{"compound": "Ba2MgAg3Sn4 intermetallic", "space_group": "#115", "method": "r2SCAN", "energy above the ground-state hull [meV/atom]": 21, "E_coh [eV atom⁻¹]": 3.20, "DOS at E_F [per eV per atom]": 0.41, "bare electronic specific heat coefficient γ [mJ/(mol K²)]": 9.6, "volumetric mass density [g/cm^3]": 6.67, "SOC-corrected formation energy [eV atom⁻¹]": -0.454}